## V2N in P42/mnm
PBEsol results
cell volume V: 62.45 Å³
number of formula units Z: 2
volume per atom: 10.41 Å³

## LiSbO2 in P21/c
r2SCAN+rVV10 results
cell volume V (Z = 4): 228.0 Å³

## PbPo in F-43m
r2SCAN results
cell volume V: 408.7 Å³
number of formula units Z: 4

## AlHfF7 in Cmme, orthorhombic
r2SCAN results
cell volume V: 405.7 Å³
number of formula units Z: 4

## Sr3CdF8 in Pm-3m
PBE results
cell volume V: 191.7 Å³
number of formula units Z: 1
volume per atom: 15.98 Å³

## chalcopyrite MgSiAs2 in I-42d
SCAN results
cell volume V (Z = 4): 372.3 Å³
volume per atom: 23.27 Å³

## Hf2S (dihafnium sulfide) in C2/m, monoclinic
r2SCAN results
cell volume V (Z = 8): 493.4 Å³

## CuCrO(AsO4) in C2/c, monoclinic
r2SCAN results
cell volume V (Z = 4): 371.5 Å³
volume per atom: 11.61 Å³

## PbMnWO6 in P312, trigonal
PBEsol results
cell volume V: 118.9 Å³
number of formula units Z: 1
volume per atom: 13.21 Å³

## FeCo2Ni in P4/mmm, tetragonal
MACE-MPA-0 (machine-learned potential) results
cell volume V: 45.05 Å³
number of atoms in the cell: 4
volume per atom: 11.26 Å³

## CeCoPN in P4/nmm
r2SCAN+rVV10 results
cell volume V (8 atoms): 120.7 Å³

## NbPd in P2/m, monoclinic
r2SCAN results
cell volume V (Z = 3): 96.71 Å³
volume per atom: 16.12 Å³